r2SCAN predicts that K2CeO3 (C2/m) has an energy above hull (E$_{hull}$) of 0.0 meV per atom, a cohesive energy of the solid of 5.01 eV atom⁻¹ and a calculated density of 4.21 g/cm^3.

AMSET without the carriers' screening of phonons (r²SCAN's bands fitted to HSE06's, with spin-orbit coupling) predicts that AlCuSeS (#24) has a p-type carrier mobility at 600 K computed with AMSET of 10 cm2/V·s, a peak thermoelectric power factor (PF) for holes calculated with AMSET at 600 K of 19.2 μW/(cm K²), a S (AMSET, p = 10¹⁹ cm⁻³, T = 600 K) of 503 μV K⁻¹, a dimensionless figure of merit at 600 K, optimized over hole concentration, for an assumed phonon thermal conductivity of 0.65, a μ$_{h}$ (AMSET, 600 K, second-best axis) of 11 cm2/V·s and an intrinsic hole–polar-phonon scattering rate at 600 K of 125.1 per ps.

r²SCAN with spin–orbit coupling gives mobile electrons in cubic GeTe (remark: The undoped crystal's own electrons and holes change the coefficient by 10 μV/K or more up to 10¹⁹ per cm³ at 300 K, up to 10²⁰ at 600 K and up to 10²⁰ at 900 K, and the second set's often at heavier doping and lower temperature too. Those values, of which some even have their sign reversed, hang on the gap, and on giving electrons and holes the same relaxation time. r2SCAN can close a real gap. HSE06 gives these bands a gap of 0.29 eV) a Seebeck coefficient (1e+18 cm⁻³ doping, 900 K) of 38 μV K⁻¹, a Seebeck coefficient (1e+19 cm⁻³ doping, 900 K) of 15 μV K⁻¹, a Seebeck coefficient (1e+20 cm⁻³ doping, 900 K) of -157 μV K⁻¹ and a Seebeck coefficient (1e+21 cm⁻³ doping, 900 K) of -150 μV K⁻¹.

r2SCAN predicts that chalcopyrite GaCuS$_{2}$ ([110] axis strained uniaxially by -2%) has a m$_{e}$* of 0.17 mₑ. When unstrained GaCuS2 (I-42d) is measured, the electron mass is 0.13 m_e (phase-shift-difference).

PET-OMat-S (machine-learned potential) gives Zn$_{2}$CuLaSi (#44) a volume of 18.5 A^3/atom.

r²SCAN with spin–orbit coupling gives VBaS$_{3}$ (#9) a μ$_{orb}$ of V (spins ∥ [0.01 0 1]) of -0.015 μB and a μ$_{orb}$ of V (spins ∥ b) of -0.011 μB.

PBEsol predicts that MgSe (#160) has a directionally averaged hole effective mass (harmonic mean) of 0.528 mₑ.

r²SCAN+rVV10 predicts that Tl9CeTe6 (I4/m) has a heat of formation of -0.58 eV atom⁻¹.

r2SCAN gives Ir$_{2}$NiSc (#123) a reflectance (λ = 450 nm) of 58 %, a reflectance (λ = 550 nm) of 63 %, a reflectance (λ = 633 nm) of 64 % and a reflectance (λ = 650 nm) of 64 %.

HSE06+D3 predicts that monoclinic WO3 (P21/c) has a heat of formation of -2.04 eV atom⁻¹. As measured, it has a formation enthalpy of -200.84 kcal/mol, or -2.1773 eV/atom (298 K).

r²SCAN+U+rVV10 shifted to the HSE06 gap gives KGe$_{2}$VCl$_{8}$ (#2) a refractive index at 589 nm at 31° to the c axis of 1.96, a refractive index at 589 nm at 60° to the c axis of 2.02 and a RI at 589 nm (vibration direction 29° from a) of 2.13.

r2SCAN predicts that Sn$_{4}$CuV (#124) has a Drude plasma frequency of 3.40 eV, an rms Fermi velocity ⟨v_F²⟩^(1/2) of 4.08 ×10⁵ m/s, a ρ$_{0}$ × λ of 21.1 ×10⁻¹⁶ Ω m², a minimum plasma frequency of 3.23 eV, a maximum plasma frequency of 3.71 eV and a product of bulk resistivity and mean free path (ρ$_{0λ}$) along the optimal axis of 17.2 ×10⁻¹⁶ Ω m².

r2SCAN predicts that LaY2Pt9 (R-3m) has a Pt 5d orbital occupancy per atom of 8.9 and a centroid of the occupied Pt 5d PDOS (E$_{F}$ = 0) of -3.47 eV.

r²SCAN+rVV10 predicts that CsK4Cl5 (Immm) has a splitting of the top two valence bands of 0.01 eV.

r2SCAN predicts that AlIr$_{3}$Sc$_{4}$ (#123) has a wavelength of the dip in R(λ) of 460 nm and a R at the reflectance dip of 31 %.

r²SCAN+rVV10 predicts that Nb$_{2}$S (#129) has a heat of formation of -0.79 eV atom⁻¹.

r²SCAN with HSE06 band edges gives N at the O position in orthorhombic-I HfO$_{2}$ (#61) (8c position, (x, y, z) = (0.13, 0.71, 0.37)) a zero-phonon line (ZPL) for electron capture at q = 0 of 3.57 eV.

r²SCAN+rVV10 predicts that HfPtTeSe$_{6}$ (#10) has a calculated density of 7.24 g/cm^3, a decomposition energy ΔE$_{d}$ (compound minus competing phases) of 34 meV per atom and a cohesive energy of the solid of 4.14 eV atom⁻¹.

r2SCAN gives PbRa$_{2}$O$_{4}$ (#139) a phonon cutoff frequency of 607 1/cm, a maximum longitudinal phonon frequency at the Gamma point of 578 1/cm, an average phonon wavenumber of 214 1/cm, a Debye temperature Θ$_{D}$ based on the mean phonon frequency ⟨ω⟩ of 410 K, a widest gap in the phonon density of states of 45 1/cm and a zero-point energy (ZPE) of 39.8 meV per atom.

HSE06 gives Mg at the In position complexed with a missing O atom in cubic In$_{2}$O$_{3}$ an E$_{bind}$ for Mg$_\text{In}^{0}$ + V$_\text{O}^{2+}$ -> (Mg$_\text{In}$-V$_\text{O}$)$^{2+}$ (isolated defects minus complex) of 0.50 eV and an E$_{bind}$ for Mg$_\text{In}^{-}$ + V$_\text{O}^{2+}$ -> (Mg$_\text{In}$-V$_\text{O}$)$^{+}$ (isolated defects minus complex) of 1.09 eV.

r2SCAN predicts that Ca$_{3}$GeSi$_{2}$O$_{9}$ (#2) has a single-crystal elastic constant C24 of 2.3 GPa, a single-crystal elastic constant C25 of -0.7 GPa, a single-crystal elastic constant C26 of 2.0 GPa, a single-crystal elastic constant C34 of 3.8 GPa, a single-crystal elastic constant C35 of 12.6 GPa and a single-crystal elastic constant C36 of 2.2 GPa.

r²SCAN+rVV10 predicts that the 121Sb Mössbauer resonance in Ca$_{4}$SbAsI$_{2}$ (#10) has a δ$_{IS}$ (Sb, rel. to InSb) of 1.68 mm/s, a signed quadrupole coupling constant (QCC) of Sb of -1.92 mm/s, an EFG tensor eigenvalue V$_{zz}$ for Sb of 4.37 ×10²¹ V/m² and a (V$_{xx}$ − V$_{yy}$)/V$_{zz}$ at the Sb site of 0.78.

r²SCAN with spin–orbit coupling gives InSiP$_{3}$ (#62) (remark: The undoped crystal's own electrons and holes change the coefficient by 10 μV/K or more up to 10¹⁸ per cm³ at 300 K, up to 10¹⁹ at 600 K and up to 10²⁰ at 900 K, and the second set's often at heavier doping and lower temperature too. Those values, of which some even have their sign reversed, hang on the gap, and on giving electrons and holes the same relaxation time. r2SCAN usually makes a gap too narrow. HSE06 gives these bands a gap of 0.50 eV) an intrinsic charge-carrier density (n$_{i}$, 300 K) of 5.9e+17 cm⁻³, an intrinsic charge-carrier density (n$_{i}$, 600 K) of 8.9e+18 cm⁻³ and an intrinsic charge-carrier density (n$_{i}$, 900 K) of 2.9e+19 cm⁻³.

r2SCAN gives Sn$_{4}$Ga$_{2}$In$_{5}$ (#10) a Drude plasma frequency of 6.51 eV, an rms Fermi velocity ⟨v_F²⟩^(1/2) of 9.65 ×10⁵ m/s, a ρ$_{0}$ × λ of 12.0 ×10⁻¹⁶ Ω m², a minimum plasma frequency of 5.67 eV, a maximum plasma frequency of 7.54 eV and a product of bulk resistivity and mean free path (ρ$_{0λ}$) along the optimal axis of 9.33 ×10⁻¹⁶ Ω m².

r2SCAN predicts that VRh$_{3}$S$_{4}$ (#215) has an average on-site IFC (Rh) of 168 N/m, an average on-site IFC (V) of 359 N/m and an average on-site IFC (S) of 183 N/m.

r²SCAN+U gives IrMnLi$_{4}$O$_{6}$ (#5) a hole effective mass at 3° from [10$\bar{1}$] of 2.4 mₑ, a hole effective mass at 3° from [101] of 3.5 mₑ and a hole effective mass along b of 5.7 mₑ.

r2SCAN gives CmTaO$_{4}$ (#13) a shortest Ta–O bond length of 1.87 Å and a shortest Cm–O bond length of 2.36 Å.

HSE06 gives TaNaKCl$_{6}$ (#163) a max abs(m) in Ta atomic spheres of 0.56 μB.

r2SCAN predicts that a neutral missing Mo atom (site 1 of 3) in AlIrRuMo$_{5}$ (#25) (32-atom supercell, referenced to the pure elements) has a formation enthalpy of 2.92 eV.

r2SCAN predicts that a statistically disordered mixed crystal of Al$_{x}$Pd$_{1-x}$F$_{3}$ (x = 0.25) (#167) has a mean nearest-neighbour Al–F distance of 1.82 Å and a mean nearest-neighbour Pd–F distance of 2.02 Å.

r2SCAN predicts that Ni$_{6}$FeAs (#123) has an interband contribution to ε$_{2}$ at 3 eV of 12 and an interband contribution to ε$_{2}$ at 5 eV of 6.5.

r2SCAN predicts that Ga3Al4P6Sb (R3m) has a heat of formation of -0.56 eV atom⁻¹.